DFT results

| compound | symmetry | method | density ρ [g cm⁻³] | energy relative to competing phases [meV atom⁻¹] | cohesive energy (E$_{coh}$) [eV per atom] | N(E$_{F}$) [per eV per atom] |
|---|---|---|---|---|---|---|
| C15 Ru$_{2}$La | Fd$\bar{3}$m | r2SCAN | 9.96 | 62 | 5.61 | 1.08 |